- Rh-Ni compound Rh2Ni3, (0001)-oriented film, approximately 10 Å thick, {111} in cubic notation, with platinum replacing the outermost nickel: PBEsol+DMFT electronic heat capacity coefficient γ 19.230 mJ/(mol K²)
- TiTe (titanium monotelluride) (P4/nmm), freestanding sheet, 1 ML: PBEsol+DMFT electronic heat capacity coefficient γ 6.134 mJ/(mol K²)